rVV10 gives 1T-MnSe2 (P-3m1) (+2.25% biaxial strain in the (0001) plane, other dimensions held) a theoretical E_gap of 0.00 eV.
TASK predicts that SrB2PtO6 (R-3) has a hole effective mass (harmonic mean over directions) of 2.296 m_e.
r2SCAN with HSE06 band edges gives a lithium dopant on a strontium site in BaSrMgSi2O7 (P2_1) (remark: further charges may be stable) a no-phonon line energy for electron trapping by the defect in charge state 0 of 4.51 eV, a lattice relaxation energy for electron capture by the 0 charge state of 1.32 eV, a ⟨ħω⟩ (e⁻ capture, initial q = 0) of 69 meV, a lower-bound Huang-Rhys factor for capture of an electron by the defect with charge 0 of 19.0, a classical ΔE_b for nonradiative electron capture at charge 0 of 1.93 eV and an E_em (radiative e⁻ capture, initial charge 0) of 3.19 eV.
r²SCAN predicts that Pt3Ag (Cmmm) has a plasma energy ħω_p of 7.09 eV, an rms electron group velocity at E_F of 6.10 ×10⁵ m/s, a ρ_0λ product of 6.45 ×10⁻¹⁶ Ω m², a minimum plasma energy ħω_p of 6.51 eV, a ħω_p (max) of 7.86 eV and a product of bulk resistivity and mean free path (ρ_0λ) along the optimal axis of 5.45 ×10⁻¹⁶ Ω m².
r²SCAN gives La3CS2 (Fddd) a zz component of the C electric-field-gradient tensor in its principal axis system of 0.18 ×10²¹ V/m² and a quadrupole asymmetry parameter for carbon of 0.01.
r²SCAN gives TlVO(SO4)2 (P212121) a hole effective mass along a of 2.3 m_e, a hole effective mass along b of 5.3 m_e and a m*_h,∥c of 14 m_e.
r2SCAN+rVV10 predicts that Ba4AsSe2 (Cmcm) has a mean atomic volume of 38.8 Å^3/atom.
r²SCAN predicts that Ca8PtZn2 (Cm) has a mean Bader effective charge Q_B of Ca of 1.09 e, a mean Bader effective charge Q_B of Pt of -3.45 e and a mean Bader effective charge Q_B of Zn of -2.62 e.
r²SCAN predicts that ordered ZnSn0.5Ge0.5N2 (Pmn2_1) (at 300 K) has a lattice thermal conductivity κ_L of 45 W/mK, a k_L (no isotope scattering) of 48 W/mK, a lattice thermal conductivity at a crystallite size of 100 nm of 13 W/mK, a thermal diffusivity due to phonons of 18 mm²/s, a constant-volume heat capacity of 2.47 MJ/(m³ K) and a heat-capacity-weighted phonon–phonon linewidth in per cent of frequency of 0.57.
r²SCAN gives MgRh4Ga3 (R-3m) a resistivity at room temperature with current parallel to a of 4.3 μΩ·cm and a ρ_c(300 K) of 4.6 μΩ·cm.
r²SCAN gives Na2PbI4 (Imma) (Imma order with 46% unlike pairs) a mean atomic volume of 39.0 Å^3/atom.
r2SCAN+U gives Cr-jarosite KCr3(SO4)2(OH)6 a ΔH_f of -1.76 eV/atom.